Calculated properties

1. BaS2 (C2/c), electron carriers: r²SCAN + SOC thermopower S with 1e+18 carriers/cm³ at 600 K -744 μV K⁻¹, thermopower S with 1e+19 carriers/cm³ at 600 K -546 μV K⁻¹, thermopower S with 1e+20 carriers/cm³ at 600 K -348 μV K⁻¹, thermopower S with 1e+21 carriers/cm³ at 600 K -147 μV K⁻¹
2. HP-Bi2O3, electron carriers: r²SCAN + SOC thermopower S with 1e+18 carriers/cm³ at 600 K -458 μV K⁻¹, thermopower S with 1e+19 carriers/cm³ at 600 K -265 μV K⁻¹, thermopower S with 1e+20 carriers/cm³ at 600 K -106 μV K⁻¹, thermopower S with 1e+21 carriers/cm³ at 600 K -65 μV K⁻¹
3. ScSbTe3 (Pnma), free holes: r²SCAN + SOC (remark: The undoped crystal's own electrons and holes change the coefficient by 10 μV/K or more up to 10¹⁸ per cm³ at 600 K and up to 10¹⁹ at 900 K, and the second set's often at heavier doping and lower temperature too. Those values hang on the gap, and on giving electrons and holes the same relaxation time. r2SCAN usually makes a gap too narrow. HSE06 gives these bands a gap of 0.95 eV) thermopower S with 1e+18 carriers/cm³ at 600 K 584 μV K⁻¹, thermopower S with 1e+19 carriers/cm³ at 600 K 413 μV K⁻¹, thermopower S with 1e+20 carriers/cm³ at 600 K 224 μV K⁻¹, thermopower S with 1e+21 carriers/cm³ at 600 K 62 μV K⁻¹
4. Ba2ZnO3 (C2/c), free holes: HSE06 + SOC thermopower S with 1e+18 carriers/cm³ at 600 K 768 μV K⁻¹, thermopower S with 1e+19 carriers/cm³ at 600 K 570 μV K⁻¹, thermopower S with 1e+20 carriers/cm³ at 600 K 371 μV K⁻¹, thermopower S with 1e+21 carriers/cm³ at 600 K 174 μV K⁻¹